First-principles data

TiPt2S5Se in Cm, +1.5% uniaxial strain along [100] by r2SCAN+D3(BJ) -> longest distance from Ti to its first shell of neighbours 2.607 Å, mean transverse strain -0.298 %
ZrTiPd2Si4 in Pm, +1.5% biaxial strain in the (001) plane by r2SCAN meta-GGA -> longest distance from Ti to its first shell of neighbours 2.897 Å, strain normal to the (001) plane -2.476 %
TiSOCl6 in P-1, at 2 GPa by r2SCAN+D3(BJ) -> longest distance from Ti to its first shell of neighbours 2.452 Å, change in volume -10.76 %